First-principles data

According to DFT-r2SCAN, RaNH in I4mm has a conduction-band density-of-states effective mass of 0.26 mₑ, a N_c at room temperature of 3.3e+18 per cm³, a gap to the next-higher conduction band of 2.54 eV, a m_h* of 0.93 mₑ, a hole density-of-states effective mass of 2.4 mₑ and an effective valence band density of states (300 K) of 9.1e+19 per cm³.

At the DFT-HSE06 level, a nitrogen-for-oxygen substitution (NO) in cubic barium tin oxide in Pm-3m, no. 221 shows an E_ZPL (hole capture, initial charge -1) of 2.22 eV, a relaxation energy for hole capture in charge state -1 of 0.91 eV, a mean phonon energy of the q → q + 1 hole-capture transition with q = -1 of 47 meV, a Huang–Rhys factor (lower bound) for hole capture in the -1 charge state of 19.5, a classical barrier ΔE_b for non-radiative hole capture in the -1 charge state of 0.47 eV and a peak emission energy E_em for hole capture at charge -1 (if radiative) of 1.31 eV.

At the r2SCAN+rVV10 with HSE06 band edges level, a selenium-on-germanium antisite (SeGe) in Sc2GeSe4 in Fd-3m, no. 227 (in the growth that favours it most) (remark: further charges may be stable) shows an E_form at the VBM (q = 0) of 1.27 eV.

According to DFT-r2SCAN, SnZr4C2Sb in P-6m2, no. 187 (at 3 GPa) has a mean atomic volume of 17.7 Å3/atom.

At the DFT-r2SCAN level, Zn2Lu in Imma, no. 74 shows a shortest Zn–Zn distance of 2.51 angstrom and a Lu–Zn nearest-neighbor distance of 2.98 angstrom.

At the r2SCAN+rVV10 level, C15H17Cl2NO in Cc shows a ΔH_f of -0.10 eV/atom.

At the rVV10 level, a neutral tellurium-on-sulfur antisite (TeS) (site 2 of 2) in Mo3S3SeTe2 in Cm, no. 8 (36-atom cell, from the pure elements) shows a formation enthalpy of 1.45 eV.

At the DFT-r2SCAN level, NbCo2Si2 in I4/mmm, no. 139 shows a DOS within ~0.2 eV of E_F of 0.440 states/eV per atom.